Calculated properties

Formula, Symmetry, Theory, Minimum optical phonon frequency ω_min at the Γ point (imaginary modes negative) [cm⁻¹]
tetragonal ordered Nb0.5Ta0.5, #123, GGA-PBE, 115.0
half-Heusler HfNiSi, -, GGA-PBE, 235.3